DFT results

DFT (PBE) gives Ag2La in P6/mmm a conventional cell volume (3 atoms) of 75.89 Å³. r2SCAN meta-GGA gives α-dicalcium silicate in P-3m1 a unit-cell volume of 181.0 Å³ and a number of atoms in the cell of 14. DFT (PBE) predicts that SnCs2Br2I4 in Imm2 has a conventional cell volume (Z = 2) of 828.5 Å³ and a volume per atom of 46.03 Å³. DFT (PBEsol) gives V3NbSe10 in P1 a conventional cell volume (14 atoms) of 284.5 Å³. SG4 predicts that BiAuRb2 in Cmcm has a unit cell volume of 614.0 Å³ and a number of atoms in the cell of 16. DFT (PBEsol) predicts that molybdenum monoarsenide in P63/mmc has a unit cell volume (8 atoms) of 126.8 Å³ and a volume per atom of 15.85 Å³. SOGGA gives Cu2GeSeS2 in Cc a cell volume of 448.5 Å³ and a number of atoms in the cell of 24. PET-OMAD-S (machine-learned potential) predicts that ZnMg3O4 in P-43m has a unit cell volume of 95.44 Å³ and a number of formula units Z of 1. DFT (PBEsol) predicts that Co5Ag3 in Pmm2 has a unit-cell volume (8 atoms) of 102.9 Å³ and a volume per atom of 12.86 Å³. DFT (PBE) gives InNi2Dy2 in P4/mbm a cell volume V of 199.0 Å³ and a number of formula units Z of 2. PET-OMat-S (machine-learned potential) gives WVNbTa in F-43m a cell volume of 265.4 Å³, a number of atoms in the cell of 16 and a volume per atom of 16.59 Å³. DFT-LDA gives lithium fluoride a unit cell volume (8 atoms) of 59.43 Å³. DFT (PBEsol) gives Zn2Ge2AsSb3 in C2 a unit cell volume of 425.9 Å³ and a number of atoms in the cell of 16. DFT (PBEsol) gives Al2In3N4As in Imm2 a unit cell volume of 306.9 Å³ and a number of formula units Z of 2. MACE-MPA-0 (machine-learned potential) gives CuLiO in Cmme a volume of the conventional unit cell (12 atoms) of 155.9 Å³ and a volume per atom of 12.99 Å³. DFT (PBEsol) predicts that Ga6In2P6SbAs in P1 has a unit cell volume of 362.2 Å³, a number of atoms in the cell of 16 and a volume per atom of 22.63 Å³. WC predicts that LiBeBi in P4/nmm has a volume of the conventional unit cell (Z = 2) of 113.2 Å³. PBE+D3(BJ) predicts that AlGa3N4 in P-6m2 has a volume of the unit cell of 122.3 Å³ and a number of formula units Z of 1. r2SCAN meta-GGA gives CSi7 in I-42m a cell volume V (16 atoms) of 274.1 Å³. DFT (PBE) predicts that NbTaY2O8 in C2 has a unit cell volume of 301.2 Å³ and a number of atoms in the cell of 24. r2SCAN meta-GGA predicts that Ga11AlSi36C36N12 in Cm has a cell volume (192 atoms) of 2016 Å³. optB88-vdW predicts that Bi3CsSe5 in Pnma has a cell volume V (Z = 4) of 1191 Å³ and a volume per atom of 33.07 Å³. HSE06 hybrid DFT gives LuGaO3 in Cmcm a conventional cell volume of 210.4 Å³ and a number of formula units Z of 4. PET-OMAD-S (machine-learned potential) gives Sn2AuSr in Cmcm a unit cell volume (16 atoms) of 429.4 Å³.